DFT results

Within r2SCAN, MgTi2C (space group R3m) is found to have a volume of the conventional unit cell (hexagonal axes, 12 atoms) of 185.6 Å³.